Simulation summary

1. CoTi2Se4 (cobalt titanium selenide) (C2/m): PBEsol+SOC M_tot 0.44 μB per formula unit
2. InSbO4 (Cmmm): r2SCAN+rVV10 M_tot 0.00 μB per formula unit
3. intermetallic Mg3Ag6Zn (P4mm): r²SCAN M_tot 0.00 μB per formula unit
4. KSrSb (potassium strontium antimonide) (P4/nmm): r²SCAN M_tot 0.00 μB per formula unit
5. Ba3Sc2Cr2As2O5 (I4/mmm): GGA-PBEsol M_tot 0.00 μB per formula unit
6. magnesium antimonate (P42/mnm): r²SCAN M_tot 0.00 μB per formula unit
7. LaBN2 (P-1): r²SCAN M_tot 0.00 μB per formula unit
8. CaZr5C3 (P2/c): r²SCAN (remark: the magnetic order is undecided) M_tot 0.08 μB per formula unit